Calculations on MgSb4Te7 [P-3m1] with hybrid DFT (HSE06) yield a calculated band gap of 0.57 eV.

With DFT (r2SCAN), we obtain for Gd2MoO6 [I4_1/acd] an elastic constant C11 of 198 GPa, an elastic constant C12 of 64.4 GPa, an elastic constant C13 of 80.1 GPa, an elastic constant C33 of 240 GPa, an elastic constant C44 of 38.0 GPa and an elastic constant C66 of 42.4 GPa.

Calculations on TiNi [P2_1/c] (spin-unpolarized) with DFT (r2SCAN) yield a calculated density of 6.65 g/cm^3, an E_coh per atom of 5.04 eV/atom and a density of states at the Fermi energy of 0.914 per eV per atom. Experiment gives TiNi (phase not stated) a density of 6.5 g/cm³.

Calculations on an Ag vacancy in SrLaAgSe2S [Cmcm] with r2SCAN+rVV10 with HSE06 band edges yield a N_unpaired (q = +1) of 0.00, a N_unpaired (q = 0) of 1 and a N_unpaired (q = -1) of 0.00.

Calculations on RbHgSb [P63/mmc] with r2SCAN+rVV10 yield a Bader volume averaged over Rb sites of 29.8 Å3, a Bader volume averaged over Hg sites of 34.8 Å3 and a Bader volume averaged over Sb sites of 43.6 Å3.

With DFT (r2SCAN), we obtain for BaPt5Si12 [C2/m] a d_NN(Si–Si) of 2.32 Å, a d_NN(Pt–Si) of 2.41 Å and a d_NN(Ba–Si) of 3.34 Å.

With PBEsol + spin-orbit coupling, we obtain for Zr6CuBi2 [P-62m] a ρ (I ∥ a) at 300 K of 140 uOhm cm and a c-axis resistivity at 300 K of 34 uOhm cm.

Calculations on In2GaP2Bi [Cm] with DFT (PBEsol) (remark: doubtful: two programs disagree under PBEsol) yield a mean phonon thermal conductivity κ_ph at a temperature of 300 K of 4.068 W/m-K and a mean phonon thermal conductivity κ_ph at 300 K, excluding phonon-isotope scattering of 4.080 W/m-K.

With r2SCAN+rVV10, we obtain for InGaSeS [P-3m1] a magnetic moment per atom of 0.00 μ_B/atom.

With DFT (r2SCAN), we obtain for ZnO [P4_2/mnm] a rigidity modulus of 34 GPa and a tensile modulus of 95 GPa. In the lab, ZnO (P63mc) shows a shear modulus of 44.2 GPa and a Young's modulus of 123.5 GPa (polycrystal, 298 K).

Calculations on Ba5Bi2AsO [Cmc21] with r2SCAN+rVV10 yield an enthalpy of formation of -1.54 eV/atom.

With r2SCAN+rVV10, we obtain for Cs2Te2 [Pbam] a m_e* along a of 0.96 m_e, a conduction-band effective mass along b of 1.5 m_e and an effective electron mass in the c direction of 1.9 m_e.